With HSE06, we obtain for MgBiS2Br (C2/m) a unit cell volume (Z = 4) of 481.9 Å³ and a volume per atom of 24.10 Å³.
With GGA-PBEsol, we obtain for palladium monosulfide (P4<sub>2</sub>/mmc, #131) a unit cell volume (4 atoms) of 73.83 Å³ and a volume per atom of 18.46 Å³.